First-principles data

Compound	Symmetry	Functional	Molar heat capacity Cp at room temperature using a machine-learning force field [J/(mol K)]
As1 La5 Sb3	P6₃/mcm, hexagonal	PET-OMat, quasi-harmonic to first order, at constant pressure (on a structure that the potential relaxed and DFT didn't)	222.3
Ca4 Ge6 Pd7	Im3̄m, cubic	a learned potential, quasi-harmonic to first order, at constant pressure, on a structure that the potential relaxed and DFT didn't	415
Ga3 Pd5	Pbam, orthorhombic	a learned potential, quasi-harmonic to first order, at constant pressure, on a structure that the potential relaxed and DFT didn't	196.8
rock-salt ScAs	Fm3̄m, cubic	a learned potential, quasi-harmonic to first order, at constant pressure, on a structure that the potential relaxed and DFT didn't	46.8
K2 Lu3 Na7 O21 Si6	P6₃/m, hexagonal	a learned potential, quasi-harmonic to first order, at constant pressure, on a structure that the potential relaxed and DFT didn't	718
C1 Ir3 Zr5	P6₃/mcm, hexagonal	a learned potential, quasi-harmonic to first order, at constant pressure, on a structure that the potential relaxed and DFT didn't	208.8
P1 Si1 Tc1	Cmc2₁, orthorhombic	PET-OMAD, quasi-harmonic to first order, at constant pressure (on a structure that the potential relaxed and DFT didn't)	62.1
F6 K1 Mg2 Tl1	Fm3̄m, cubic	a learned potential, quasi-harmonic to first order, at constant pressure, on a structure that the potential relaxed and DFT didn't	224